Q: What does DFT (r2SCAN) give for cubic NaMg6GaS8 (#225)?
A: The formation energy is -1.5 eV/atom.

Q: What does r2SCAN+U give for layered perovskite Nd2Ti2O7?
A: The density is 6.03 g/cm³ and the energy above competing phases is -31 meV/atom.
When Nd2Ti2O7 (P21/m) is measured, the density is 5850 kg/m³, or 5.85 g/cm³.

Task: estimate the HSE06 with spin–orbit coupling result for orthorhombic Bi3InS6 (#36).
Answer: undoped conductivity over relaxation time (a, 900 K) 0.0022 ×10¹⁸ per Ω m s, undoped conductivity over relaxation time (b, 900 K) 0.0012 ×10¹⁸ per Ω m s and undoped conductivity over relaxation time (c, 900 K) 0.0020 ×10¹⁸ per Ω m s

Task: estimate the r2SCAN+rVV10 result for orthorhombic Cs2AgTaTe4 (#70).
Answer: bulk modulus 16 GPa

Task: estimate the DFT (PBEsol) result for tetragonal Rh4TiAl5 (#123).
Answer: density of states within about 0.2 eV of the Fermi level 0.341 states/eV per atom, shear modulus (Hill average) 95.50 GPa, Young's modulus (Hill average) 243.6 GPa, elastic constant C11 315.7 GPa, elastic constant C12 109.7 GPa and elastic constant C13 140.1 GPa

Q: What does DFT (r2SCAN) give for hexagonal CuZn7 (#187)?
A: The nearest neighbours (Cu–Zn) is 2.61 Å and the nearest neighbours (Zn–Zn) is 2.63 Å.

Q: What does DFT (r2SCAN) give for the (110) surface of Sr2Ca(SO4)F4 (Pmma)?
A: The surface energy is 0.5 J/m2.

Q: What does DFT (r2SCAN) give for orthorhombic RbPu2O7 (#74)?
A: The net spin moment (with spin-orbit coupling) is 2.70 μB per formula unit.

Task: estimate the r2SCAN+rVV10 result for minyulite (KAl2(PO4)2(OH)·4H2O).
Answer: formation energy -2.0 eV/atom

Q: What does DFT (r2SCAN) give for VMn6Ge (P4/mmm)?
A: The electrons per atom (filled shells, Ge 4p) is 3.7 and the band centre from the Fermi level (filled shells, Ge 4p) is -3.90 eV.

Q: What does r2SCAN shifted to the HSE06 gap give for hexagonal CaP (#187)?
A: The refractive index at long wavelengths is 2.79, the electronic permittivity is 7.80, the refractive index at 589 nm is 3.49, the birefringence at long wavelengths is 0.801, the birefringence at 589 nm is 1.757 and the onset of direct absorption at 1 per μm is 2.10 eV.

Q: What does r2SCAN+U give for monoclinic CrO(PO4) (#9)?
A: The electron effective mass is 20.00 m_e.

Q: What does DFT (r2SCAN) give for LaPtZn2 (Cmcm)?
A: The electrons per atom (filled shells, Zn 3d) is 10 and the band centre from the Fermi level (filled shells, Zn 3d) is -7.31 eV.

Q: What does hybrid DFT (HSE06) give for Zn substituting for Ga (next to 1 As and 3 P) in monoclinic In4Ga2P3As3 (#6) (1 in every 4 substituted)?
A: The calculated widest gap near the Fermi level is 0.968 eV and the calculated gap between filled and empty levels is 0.000 eV.

Q: What does r2SCAN+D4 give for Cd(NH2)I (Pnma)?
A: The magnetic moment is 0.0 μB/atom.

Task: estimate the DFT (r2SCAN) result for Y6Cu2S (P21/c).
Answer: electrons per atom (filled shells, Y 4d) 2.1, band centre from the Fermi level (filled shells, Y 4d) -1.41 eV, electrons per atom (filled shells, Cu 3d) 9.7, band centre from the Fermi level (filled shells, Cu 3d) -3.23 eV, electrons per atom (filled shells, S 3p) 4.6 and band centre from the Fermi level (filled shells, S 3p) -5.10 eV